Computed values

Task: estimate the PBE result for the neutral V_Hf defect in TaHfSi₂ (space group R3̄m, No. 166) (calculated in a cell of 28 atoms).
Answer: electronic density of states near the Fermi level (within about 0.4 eV) 0.536 states/eV per atom

Task: estimate the PBEsol result for the Mn_Ru defect in Al₂RhRu (space group P4/mmm, No. 123) (25% Mn doping).
Answer: electronic density of states near the Fermi level (within about 0.4 eV) 0.365 states/eV per atom, spin polarization around the Fermi energy -32.89 %, total spin moment per cell 2.94 μ_B and largest local magnetic moment (spin contribution) 2.625 μ_B

Task: estimate the LDA result for Sn₂MoNbS₈ (space group Pmm2, No. 25).
Answer: electronic density of states near the Fermi level (within about 0.4 eV) 0.438 states/eV per atom

Q: What does r2SCAN give for Bi₂La₃Sr (space group Immm, No. 71)?
A: The electronic density of states near the Fermi level (within about 0.4 eV) is 1.032 states/eV per atom and the ΔE_mix vs. I4/mmm Sr₂Bi and I4/mmm La₂Bi is 105.2 meV/atom.